Computed values

r2SCAN run on ZrNbGa6 [P4/mmm] finished: volume of the conventional unit cell (8 atoms) = 131.2 Å³